Simulation summary

When NH7ZnP2O8 in P2_1/c is calculated with r²SCAN+rVV10, the principal component of the electric field gradient at the nitrogen site is -0.33 ×10²¹ V/m², the asymmetry parameter of the electric field gradient at N is 0.25, the abs(C_Q) for N is 0.162 MHz, the highest zero-field quadrupole resonance frequency of the N nuclei is 0.131 MHz, the principal component of the electric field gradient at the zinc site is 3.34 ×10²¹ V/m² and the asymmetry parameter of the electric field gradient at Zn is 0.57.
We ran r²SCAN on Mg3Ni4Al in P4/mmm and found that its principal component of the electric field gradient at the aluminum site is -0.06 ×10²¹ V/m², its asymmetry parameter of the electric field gradient at Al is 0.00, its abs(C_Q) for Al is 0.205 MHz and its highest zero-field quadrupole resonance frequency of the Al nuclei is 0.062 MHz.